HfTaNb2Ni4Si8 [I4mm] by HSE06 -> density of states N(E) averaged over approximately EF ± 0.4 eV 0.229 states/eV per atom, spin polarisation near the Fermi level -17.94 %, highest spin moment of any atom 0.577 μ_B
ordered Zn3Ga0.5Al0.5 [Cmmm], Cmmm atomic arrangement by TASK -> density of states N(E) averaged over approximately EF ± 0.4 eV 0.255 states/eV per atom
Y2BiO2 [I4/mmm] by PBEsol -> density of states N(E) averaged over approximately EF ± 0.4 eV 0.121 states/eV per atom
Y3ZrIr2Rh2 [P4mm], 2/2 superlattice by MS2 -> density of states N(E) averaged over approximately EF ± 0.4 eV 0.527 states/eV per atom